Simulation summary

## BaUTe4 (C2/m)
r2SCAN+rVV10 results
unit cell volume (24 atoms): 829.9 Å³
volume per atom: 34.58 Å³

## AlB2-type yttrium diboride
r2SCAN results
unit cell volume: 36.43 Å³
number of formula units Z: 1